Simulation summary

Q: What does HSE06 + spin-orbit coupling give for Ta2PdS6 in C2/m, monoclinic?
A: The hole effective mass along the heaviest direction is 4.8 m_e, the m_h* (DOS) is 0.70 m_e and the N_V (300 K) is 1.5e+19 cm⁻³.

Task: estimate the r2SCAN+rVV10 result for Si0.24As0.3Te0.26Se0.2 glass (remark: a learned potential made the glass; this method failed its lab check; its conductivities tend to be low).
Answer: κ_AF at 600 K 0.132 W/(m K)